Calculated properties

r²SCAN run on Ba2PdPt3Sb4 (P-4m2, tetragonal) finished: unit cell volume (Z = 1) = 243.6 Å³
r²SCAN run on WBiO4 (Pnc2, orthorhombic) finished: unit cell volume = 175.4 Å³, number of atoms in the cell = 12
r²SCAN+rVV10 run on C4H8N10O4 (P21/c) finished: cell volume = 483.6 Å³, number of formula units Z = 2, volume per atom = 9.300 Å³
PET-OMAD-S+D3(BJ) (machine-learned potential) run on Cd3ZnS3Te (P3m1, trigonal) finished: unit cell volume = 196.8 Å³, number of atoms in the cell = 8